Simulation summary

r²SCAN+U gives orthorhombic MnGeBO$_{5}$ in Pnnm a conventional cell volume (32 atoms) of 332.8 Å³.
MACE-MPA-0 (machine-learned potential) predicts that monoclinic Mg$_{3}$Cu$_{5}$O$_{8}$ in Pm has a unit cell volume (Z = 1) of 190.2 Å³.
r²SCAN+rVV10 gives Ba2InBi2F in P212121 a unit cell volume (Z = 4) of 798.2 Å³.
r²SCAN+D3(BJ) predicts that orthorhombic TaW$_{3}$Se$_{8}$ in Pmm2 has a unit cell volume of 250.4 Å³, a number of formula units Z of 1 and a volume per atom of 20.87 Å³.